Simulation summary

formula  space group  method  result
NaYS2 (sodium yttrium sulfide)  R-3m, rhombohedral  PBEsol  Voigt–Reuss–Hill shear modulus 31.83 GPa; Hill-averaged Young's modulus 78.41 GPa; elastic stiffness constant C11 111.3 GPa; elastic stiffness constant C12 29.14 GPa; elastic stiffness constant C13 25.23 GPa
Cs2AgCuBr6  C2/m, monoclinic  HSEsol  calculated bandgap 0.92 eV
RbMn2PSe  I4mm  r2SCAN+rVV10  m*_DOS,e 2.25 m_0; minimum directional electron effective mass 1.46 m_0; heaviest principal electron mass 1.47 m_0; splitting between the lowest and next conduction bands at the conduction band minimum 0.30 eV; hole density-of-states effective mass 2.11 m_0; mh* along the lightest direction 0.33 m_0
Cd2PdI6  F222, orthorhombic  PBE  theoretical density 2.45 g/cm³; energy above the lowest-energy combination of other phases 20 meV atom⁻¹; cohesive energy of the solid 1.93 eV per atom